First-principles data

Hf2AgN (space group P63/mmc, no. 194) by DFT (LDA) => cell volume V 121.1 Å³, number of formula units Z 2
Ru2CoPtNi2Al6 (space group I4mm) by DFT-r2SCAN => cell volume V 305.6 Å³, number of atoms in the cell 24, volume per atom 12.73 Å³
WSi<sub>8</sub> (space group I4/mmm, tetragonal) by HSEsol => cell volume V (18 atoms) 244.3 Å³, volume per atom 13.57 Å³
YPt<sub>3</sub>Ga<sub>2</sub> (space group P6/mmm, hexagonal) by DFT-r2SCAN => cell volume V 105.3 Å³, number of atoms in the cell 6